Computed values

We ran r²SCAN on tetragonal Ca3ZrZn4 [P4/mmm, No. 123] and found that its imaginary part of the interband dielectric function at 0.5 eV is 50, its imaginary part of the interband dielectric function at 0.75 eV is 46, its imaginary part of the interband dielectric function at 1 eV is 36, its imaginary part of the interband dielectric function at 1.25 eV is 23, its imaginary part of the interband dielectric function at 1.5 eV is 14 and its imaginary part of the interband dielectric function at 2 eV is 9.8.

When LaCuSi3 [Cmmm] is calculated with r²SCAN, the imaginary part of the interband dielectric function at 0.5 eV is 77, the imaginary part of the interband dielectric function at 0.75 eV is 50, the imaginary part of the interband dielectric function at 1 eV is 33, the imaginary part of the interband dielectric function at 1.25 eV is 25, the imaginary part of the interband dielectric function at 1.5 eV is 24 and the imaginary part of the interband dielectric function at 2 eV is 18.